DFT results

1. C-type Sc2O3: r2SCAN0 calculated band gap 6.88 eV; vs experiment: band gap = 6.0 eV (cubic)